- potassium lithium arsenide KLi2As (Pmmn): r2SCAN cell volume V (8 atoms) 186.1 Å³
- GeSbTe3 (P21/m): r²SCAN+rVV10 unit cell volume 303.6 Å³, number of atoms in the cell 10
- hafnium tin selenide Hf3SnSe8 (C2/m): vdW-DF-cx unit cell volume 601.7 Å³, number of atoms in the cell 24
- Rb2Na2InTi4SbTe8 (Cm): r2SCAN unit-cell volume 1106 Å³, number of atoms in the cell 36
- ZnSe (I4/m): vdW-DF3-opt2 unit-cell volume 433.2 Å³, number of formula units Z 8
- Sr4CuAsS3 (P63/mmc): r2SCAN unit cell volume 464.4 Å³, number of formula units Z 2, volume per atom 25.80 Å³
- Mo4SSe7 (Cm): PET-OMat-S+D3(BJ) (machine-learned potential) cell volume V 467.4 Å³, number of atoms in the cell 24, volume per atom 19.48 Å³
- KCu(SO4)2 (P-1): r2SCAN volume of the unit cell 161.8 Å³, number of formula units Z 1